First-principles data

When a N-site vacancy in rock-salt AlN (at the allowed chemical potentials that minimize its formation energy) is calculated with r²SCAN with HSE06 band edges, the midgap formation energy is 2.04 eV.

We ran r²SCAN with HSE06 band edges on Zr on Y's site in Y4Al2O9 (P21/c) (site 4e at 0.02 0.1 0.31, in the growth that favours it most) (remark: further charges may be stable) and found that its midgap formation energy is -1.00 eV.

We ran r²SCAN+rVV10 with HSE06 band edges on the Hf self-interstitial in 1T-HfS₂ (at the allowed chemical potentials that minimize its formation energy) (remark: further charges may be stable) and found that its midgap formation energy is -1.15 eV.

When a Fe-on-Si substitution in SiSeS (P2₁/c) (at the allowed chemical potentials that minimize its formation energy) is calculated with r²SCAN+rVV10 with HSE06 band edges, the midgap formation energy is 0.80 eV.

When an O-site vacancy in ZrPO₄F (C2/c) (8f position, fractional coordinates 0.16, 0.01, 0.41, synthesis conditions most favouring the defect) is calculated with r²SCAN with HSE06 band edges, the midgap formation energy is 1.21 eV.

We ran r²SCAN with HSE06 band edges on interstitial H in RbLuO2 (R-3m) (in the growth that favours it most) and found that its midgap formation energy is 1.34 eV.

When a Se antisite on the Sb site in BaSb₂Se₄ (P2₁/c) (4e site, x = 0.01, y = 0.51, z = 0.36, in the growth limit that most favours the defect) is calculated with r²SCAN+rVV10 with HSE06 band edges (remark: further charges may be stable), the midgap formation energy is 0.55 eV.

When interstitial Cu in SnO (Pmn21) (in the growth that favours it most) is calculated with r²SCAN+rVV10 with HSE06 band edges (remark: further charges may be stable), the midgap formation energy is 0.90 eV.

When O on F's site in SnB2O3F2 (P31m) (in the growth that favours it most) is calculated with r²SCAN+rVV10 with HSE06 band edges, the midgap formation energy is 0.25 eV.

We ran r²SCAN with HSE06 band edges on an O-site vacancy in Al₄Sc₂Sr₆O₁₅ (C2) (Wyckoff 2a (0, 0.48, 0), at the chemical potential limit that most favors the defect) and found that its midgap formation energy is -1.12 eV.

We ran r²SCAN with HSE06 band edges on a Si-site vacancy in chalcopyrite CdSiAs₂ (I4̄2d) (at the allowed chemical potentials that minimize its formation energy) (remark: further charges may be stable) and found that its midgap formation energy is 1.83 eV.

When N on Te's site in Bi2TeS2 (R3m) (in the growth that favours it most) is calculated with r²SCAN+rVV10 with HSE06 band edges (remark: further charges may be stable), the midgap formation energy is 2.93 eV.

We ran r²SCAN with HSE06 band edges on a S-site vacancy in HgAg₂SiS₄ (I4̄2m) (at the allowed chemical potentials that minimize its formation energy) and found that its midgap formation energy is 1.50 eV.

When interstitial F in Sc2CF2 (P-3m1) (in the growth that favours it most) is calculated with r²SCAN+rVV10 with HSE06 band edges (remark: further charges may be stable), the midgap formation energy is 2.04 eV.

We ran r²SCAN with HSE06 band edges on interstitial H in Sc₂Ni₂O₇ (Fd3̄m) (in equilibrium with the host's decomposition products) and found that its midgap formation energy is 0.47 eV.

When interstitial H in PtS (P4₂/mmc) (at the allowed chemical potentials that minimize its formation energy) is calculated with r²SCAN with HSE06 band edges, the midgap formation energy is 0.57 eV.

When a Li-on-Pb substitution in beta-PbO (at the allowed chemical potentials that minimize its formation energy) is calculated with r²SCAN+rVV10 with HSE06 band edges (remark: further charges may be stable), the midgap formation energy is 0.60 eV.

We ran r²SCAN with HSE06 band edges on a La-on-Zn substitution in sphalerite ZnSe (at the allowed chemical potentials that minimize its formation energy) and found that its midgap formation energy is 1.68 eV.

We ran r²SCAN with HSE06 band edges on a Cr-on-Zn substitution in ZnYAsO (P4/nmm) (at the allowed chemical potentials that minimize its formation energy) (remark: further charges may be stable) and found that its midgap formation energy is 0.32 eV.

When an O-site vacancy in C₁₇H₁₇O₅P (P2₁) (lattice site 2a (-0.01 0.3 0.86), host decomposition products as atomic reservoirs) is calculated with r²SCAN+rVV10 with HSE06 band edges (remark: Its formation energy is below zero at every Fermi level, so either the crystal takes up this defect in bulk, or a competing phase that would limit it isn't listed), the midgap formation energy is -0.26 eV.

When a Zn-site vacancy in ZnCdGe₂P₄ (I4̄) (at the allowed chemical potentials that minimize its formation energy) is calculated with r²SCAN with HSE06 band edges (remark: further charges may be stable), the midgap formation energy is 1.32 eV.

We ran r²SCAN with HSE06 band edges on an Al-on-Zn substitution in SnZn₂SiAs₄ (I4̄) (Wyckoff 2a (0, 0, 0), at the chemical potential limit that most favors the defect) and found that its midgap formation energy is 0.27 eV.

We ran r²SCAN with HSE06 band edges on Cl vacancy in KZn2(BO3)Cl2 (R32) (in the growth that favours it most) and found that its midgap formation energy is 0.60 eV.

We ran r²SCAN with HSE06 band edges on interstitial Li in hexagonal diamond Si (P6₃/mmc) (at the allowed chemical potentials that minimize its formation energy) and found that its midgap formation energy is 0.44 eV.